DFT results

According to r2SCAN meta-GGA, HfW8Al (P4/m) has a conventional cell volume (Z = 1) of 162.3 Å³. At the PBE+D4 level, hexagonal AgZn3 (P-6m2) shows a conventional cell volume (4 atoms) of 60.08 Å³. At the r2SCAN+D3(BJ)-ATM level, rhombohedral ScPO3 (R3m) shows a conventional cell volume (hexagonal axes, 15 atoms) of 210.7 Å³. According to SevenNet-0 (machine-learned potential), orthorhombic Mn6Co5Pt (Immm) has a conventional cell volume of 310.2 Å³, a number of formula units Z of 2 and a volume per atom of 12.92 Å³. According to r2SCAN+rVV10, triclinic C6H11Cd2Cl5N2O3 (P-1) has a conventional cell volume of 733.1 Å³, a number of formula units Z of 2 and a volume per atom of 12.64 Å³. According to PET-OMAD-S (machine-learned potential), Au3InSb2 (I4/mmm) has a conventional cell volume of 270.5 Å³ and a number of atoms in the cell of 12. According to DFT-LDA, cubic cobalt aluminide (P213) has a conventional cell volume (Z = 4) of 91.60 Å³. At the r2SCAN meta-GGA level, monoclinic Sr4PbTaN3 (P21) shows a conventional cell volume (Z = 2) of 490.3 Å³. According to r2SCAN meta-GGA, tetragonal NiPdAl2Si2 (P-4m2) has a conventional cell volume of 89.46 Å³, a number of formula units Z of 1 and a volume per atom of 14.91 Å³. According to r2SCAN meta-GGA, CaNiIrSi2 (I-4m2) has a conventional cell volume (Z = 2) of 158.8 Å³. At the r2SCAN meta-GGA level, monoclinic CoRuAs2 (P21/m) shows a conventional cell volume of 114.5 Å³ and a number of formula units Z of 2. According to r2SCAN meta-GGA, trigonal FrK2H3 (P-3m1) has a conventional cell volume of 157.9 Å³ and a number of formula units Z of 1. At the SevenNet-0 (machine-learned potential) level, trigonal CsTlTiF6 (P3m1) shows a conventional cell volume of 167.9 Å³ and a number of atoms in the cell of 9. At the vdW-DF2 level, orthorhombic zinc metatitanate (Cmc21) shows a conventional cell volume (20 atoms) of 230.1 Å³. According to GGA-PBEsol, orthorhombic MgCdZn4Se2Te4 (C222) has a conventional cell volume (24 atoms) of 665.4 Å³ and a volume per atom of 27.72 Å³. At the r2SCAN meta-GGA level, tetragonal MgZrNi2Bi2 (P-4m2) shows a conventional cell volume of 120.5 Å³, a number of formula units Z of 1 and a volume per atom of 20.08 Å³. According to r2SCAN+rVV10, monoclinic Ca2InS2Br3 (C2/m) has a conventional cell volume (32 atoms) of 943.4 Å³ and a volume per atom of 29.48 Å³. According to r2SCAN+U, cubic Cu2Th2O7 (Fd-3m) has a conventional cell volume of 1122 Å³, a number of formula units Z of 8 and a volume per atom of 12.75 Å³. At the r2SCAN meta-GGA level, monoclinic Cd3HgSn2Si2P8 (C2) shows a conventional cell volume of 748.8 Å³, a number of formula units Z of 2 and a volume per atom of 23.40 Å³. According to r2SCAN+U, KSrCrF6 (R3) has a conventional cell volume (hexagonal axes, Z = 3) of 462.2 Å³ and a volume per atom of 17.12 Å³. According to DFT-LDA, rhombohedral MgTl2Se4 (R-3m) has a conventional cell volume (hexagonal axes) of 581.9 Å³ and a number of formula units Z of 3. At the r2SCAN meta-GGA level, tetragonal Ba8AgTa7O16N8 (P4mm) shows a conventional cell volume of 573.6 Å³ and a number of formula units Z of 1. At the DFT-LDA level, orthorhombic Sc3FeRu2Si3 (Amm2) shows a conventional cell volume (Z = 2) of 258.7 Å³ and a volume per atom of 14.37 Å³. According to PET-OMat-S (machine-learned potential), calcite-type aluminum orthoborate has a conventional cell volume (hexagonal axes, Z = 6) of 244.2 Å³ and a volume per atom of 8.140 Å³. According to PET-OMat-S (machine-learned potential), monoclinic Ti2Si3C5 (Cm) has a conventional cell volume (20 atoms) of 232.4 Å³ and a volume per atom of 11.62 Å³. At the r2SCAN+rVV10 level, InAlSnO5 (Pnnm) shows a conventional cell volume (32 atoms) of 455.0 Å³. At the r2SCAN meta-GGA level, orthorhombic Li7(NH)3(NH2) (Pna21) shows a conventional cell volume of 512.0 Å³ and a number of atoms in the cell of 64. According to r2SCAN meta-GGA, Li2NiGe (I4/mmm) has a conventional cell volume (Z = 2) of 101.2 Å³. At the r2SCAN+rVV10 level, monoclinic Ag2Be2SnS5 (P2/m) shows a conventional cell volume (Z = 1) of 180.8 Å³. According to OFR2, vacancy-ordered double perovskite rubidium hexabromostannate has a conventional cell volume of 1182 Å³ and a number of formula units Z of 4. According to GGA-PBEsol, orthorhombic ZrVSiGe (Pmm2) has a conventional cell volume (8 atoms) of 128.0 Å³ and a volume per atom of 15.99 Å³. At the r2SCAN meta-GGA level, L10 NiCu (P4/mmm) shows a conventional cell volume of 21.73 Å³ and a number of formula units Z of 1.